[DFT (PBEsol)] orthorhombic LaYPdCu (space group #38): unit cell volume = 182.3 Å³, number of atoms in the cell = 8
[MACE-MPA-0+D3(BJ) (machine-learned potential)] PbTiO3 (space group P4mm): unit cell volume = 64.81 Å³, number of atoms in the cell = 5
[r2SCAN+D3(BJ)-ATM] trigonal In2Ga2PAs3 (space group #156): unit cell volume = 197.0 Å³, number of atoms in the cell = 8, volume per atom = 24.63 Å³
[PET-OMAD-S+D3(BJ) (machine-learned potential)] In4Se3S (space group P3m1): unit cell volume (8 atoms) = 214.1 Å³
[DFT (r2SCAN)] trigonal BiPt3Se5 (space group #157): unit cell volume (9 atoms) = 198.7 Å³
[PET-OMat-S (machine-learned potential)] WC-type molybdenum monophosphide: unit cell volume = 28.99 Å³, number of atoms in the cell = 2
[r2SCAN+rVV10] tetragonal Tl4Cu3Br10 (space group #139): unit cell volume (Z = 2) = 923.8 Å³, volume per atom = 27.17 Å³
[r2SCAN+rVV10] orthorhombic La3CBi (space group #62): unit cell volume (Z = 4) = 563.4 Å³
[GFN1-xTB (tight binding)] rhombohedral InAlPAs (space group #160): unit cell volume (hexagonal axes) = 284.2 Å³, number of formula units Z = 3, volume per atom = 23.68 Å³
[Stillinger-Weber (force field)] Cd5S4Te (space group I-4m2): unit cell volume (20 atoms) = 529.3 Å³, volume per atom = 26.47 Å³
[DFT (PBE)] monoclinic carborundum (SiC) (space group #8): unit cell volume (12 atoms) = 127.6 Å³
[DFT (PBEsol)] cubic ZrIrPdAl (space group #216): unit cell volume = 254.9 Å³, number of atoms in the cell = 16